[r²SCAN] trigonal Rb3Sm(BO3)2 (P-3m1): B–O nearest-neighbor distance = 1.39 Å, Sm–O nearest-neighbor distance = 2.34 Å, Rb–O nearest-neighbor distance = 2.88 Å
[r²SCAN+rVV10] triclinic ReSeS (P-1): electron effective mass m* (in-plane) = 0.57 m₀, electron effective mass m_n* (density of states) = 1.6 m₀, conduction-band effective DOS at room temperature = 5.2e+19 cm⁻³, energy separation between the two lowest conduction bands = 0.54 eV, hole effective mass = 1.2 m₀, effective hole mass in the layer plane = 1.1 m₀
[r²SCAN] tetragonal KLa2GaO5 (I4/mcm): V/N = 15.2 A^3/atom
[r²SCAN] tetragonal Sc2CuGa8 (P4/mmm): V/N = 16.7 A^3/atom
[optB86b-vdW] orthorhombic V4Mo3W (Fmmm): near-Fermi-level density of states (DOS, window half-width ≈ 0.4 eV) = 0.933 states/eV per atom
[GGA-PBEsol] gamma′-Ni4N, -1.6% (001) biaxial strain: near-Fermi-level density of states (DOS, window half-width ≈ 0.2 eV) = 1.605 states/eV per atom, spin polarization near the Fermi level = -41.05 %, largest local spin magnetic moment μ_spin = 0.634 μ_B, strain-induced change in total energy = 7.442 meV/atom, average in-plane normal stress (+ tensile, − compressive) = -7.908 GPa
[r²SCAN+rVV10 shifted to the HSE06 gap] orthorhombic (H3O)CdCl3 (Pnma): photon energy hν at the 1 per micron onset of direct absorption = 5.13 eV, calculated E_onset − E_g = 0.15 eV, photon energy hν at the 10 per micron onset of direct absorption = 5.96 eV, linear absorption coefficient (direct transitions, 589 nm) = 0.00 per μm, ideal PCE at 0.5 μm absorber thickness (direct transitions only) = 0.0 %
[PBE0] Na3VB6O13 (P212121), on the r2SCAN structure (remark: it relaxed far from the starting structure): calculated bandgap = 5.95 eV